Calculated properties

compound, space group, functional, remark, result
HfPdCuGa, F-43m, MACE-MPA-0 (machine-learned potential), -, volume of the conventional unit cell 253.2 Å³; number of formula units Z 4; volume per atom 15.82 Å³
Sr3PbN, Pnma, DFT (r2SCAN), -, unit-cell volume 595.2 Å³; number of formula units Z 4
Cs2RbUCl6, Pmmn, r2SCAN+U, -, cell volume 822.0 Å³; number of formula units Z 2
BaTiPb2O6, P4mm, MACE-MPA-0 (machine-learned potential), -, volume of the conventional unit cell (10 atoms) 153.4 Å³; volume per atom 15.34 Å³
beta-tin nitride, -, PET-OMat-S+D3(BJ) (machine-learned potential), -, conventional cell volume 235.1 Å³; number of atoms in the cell 14; volume per atom 16.79 Å³
gamma-germanium telluride, Pnma, DFT (LDA), doubtful, volume of the unit cell 202.9 Å³; number of atoms in the cell 8
Sr3Zn4, Immm, DFT (r2SCAN), -, cell volume 402.6 Å³; number of atoms in the cell 14; volume per atom 28.76 Å³
GaGe2As, I-42d, r2SCAN+rVV10, -, unit cell volume (Z = 4) 366.7 Å³
Sc5In4Ga, P4/mmm, DFT (r2SCAN), -, unit-cell volume 215.4 Å³; number of formula units Z 1
Pb2LaTaO6, R-3, BLYP, -, "unit cell volume (hexagonal axes, Z = 3) 495.8 Å³; volume per atom 16.53 Å³"
Ca2GaRhO6, P21/c, DFT (r2SCAN), -, volume of the unit cell (Z = 2) 222.0 Å³; volume per atom 11.10 Å³
SrCaCd2, Fm-3m, hybrid DFT (HSE06), -, conventional cell volume 502.6 Å³; number of formula units Z 4; volume per atom 31.41 Å³
Mg2In3AlO8, R-3m, DFT (r2SCAN), -, unit cell volume (hexagonal axes) 502.5 Å³; number of formula units Z 3; volume per atom 11.96 Å³
AuTi5N4, P63/mmc, DFT (r2SCAN), -, unit-cell volume (20 atoms) 220.2 Å³; volume per atom 11.01 Å³
YNi2TaO6, R3, hybrid DFT (HSE06), -, unit cell volume (hexagonal axes) 343.4 Å³; number of formula units Z 3; volume per atom 11.45 Å³
Ag4Si3, I4mm, DFT (r2SCAN), -, cell volume (Z = 2) 229.3 Å³